Calculated properties

C2H7CoO8P (#14) by r2SCAN+U+rVV10 => total spin moment 0.00 μB per formula unit
CrIr2Rh (I4/mmm) by OFR2 (remark: another spin order may be lower) => total spin moment 1.29 μB per formula unit
orthorhombic gadolinium orthoaluminate by r²SCAN (remark: in its own antiferromagnetic order) => total spin moment 0.00 μB per formula unit
RhCoAl2 (#123) by LDA => total spin moment 0.00 μB per formula unit
ZrFeH (#51) by PBEsol+SOC (remark: another spin order may be lower) => total spin moment 0.96 μB per formula unit
VCr3SeS5 (#1) by HSE (remark: not the ground state) => total spin moment 11.0 μB per formula unit
Ni6Ga2H (#225) by r²SCAN => total spin moment 1.0 μB per formula unit
YCu5O8Cl (#71) by r²SCAN => total spin moment 0.00 μB per formula unit
Ta2VRh3Ni6 (#12) by r²SCAN => total spin moment 0.45 μB per formula unit
Ta3CrO8 (#71) by LDA (remark: another spin order may be lower) => total spin moment 2.67 μB per formula unit
Mg4Cu4Sn3Ge (#215) by r²SCAN => total spin moment 0.00 μB per formula unit
Rb6IF12 (#148) by r²SCAN => total spin moment 1.00 μB per formula unit
Ba2Mn3F10 (#12) by PBE+U => total spin moment 0.00 μB per formula unit
Ag3ScZrTe5 (#160) by r2SCAN+rVV10 => total spin moment 0.00 μB per formula unit
CsWO3F (#174) by r²SCAN => total spin moment 0.00 μB per formula unit
Pt3Ag2 (#166) by r²SCAN => total spin moment 0.00 μB per formula unit
K2MnCl2F4 (#139) by r2SCAN+U => total spin moment 3.00 μB per formula unit
C22H28N2NiO10 (#2) by r2SCAN+rVV10 => total spin moment 2.00 μB per formula unit
A15 V3Al by optB88-vdW (remark: other calculations of this phase find no net moment) => total spin moment 0.82 μB per formula unit
Sc6Fe2Al (#71) by r²SCAN => total spin moment 2.13 μB per formula unit
Li2ZnSnSe4 (#82) by r2SCAN+rVV10 => total spin moment 0.00 μB per formula unit
diiron arsenide (#129) by r²SCAN => total spin moment 0.00 μB per formula unit
LaMn2GeSi (I4mm) by r²SCAN (remark: other calculations of this phase find no net moment) => total spin moment 7.70 μB per formula unit
V4CP3 (#194) by r²SCAN => total spin moment 0.00 μB per formula unit
Si4B2O11 (#115) by GGA-PBE => total spin moment 0.00 μB per formula unit
EuRuSi (Pnma) by PBE+U (remark: another spin order may be lower) => total spin moment 7.06 μB per formula unit
K6CuBiO2 (#12) by r2SCAN+rVV10 => total spin moment 0.00 μB per formula unit
CsCuUTe3 (Cmcm) by r2SCAN+rVV10 => total spin moment 0.00 μB per formula unit
TaAlB4 (P6/mmm) by GGA-PBEsol => total spin moment 0.00 μB per formula unit
BiMn2O5 (Pbam) by PBE+U => total spin moment 7.00 μB per formula unit
bismuth tetratitanate (#15) by r²SCAN => total spin moment 0.00 μB per formula unit
In3Zr3TiS8 (#166) by r²SCAN => total spin moment 0.00 μB per formula unit